K3AuO (Cmcm); r2SCAN; volumetric mass density 3.89 g/cm³; crystal binding energy relative to isolated atoms 2.56 eV atom⁻¹